Simulation summary

Formula & Symmetry & Method & Result \\
\hline
SrMg2Nb2O8 & No. 160 & HSE & conventional cell volume (hexagonal axes, 39 atoms) 541.3 Å³ \\
BaCr2RuO6 & C2/m & r²SCAN+U & conventional cell volume 464.0 Å³; number of atoms in the cell 40; volume per atom 11.60 Å³ \\
CsAsCl4 & No. 4 & r²SCAN+rVV10 & cell volume 378.7 Å³; number of atoms in the cell 12; volume per atom 31.56 Å³ \\
Co2Si-type Ni2Ge & - & MACE-MPA-0 (machine-learned potential) & unit cell volume (Z = 4) 142.7 Å³; volume per atom 11.89 Å³ \\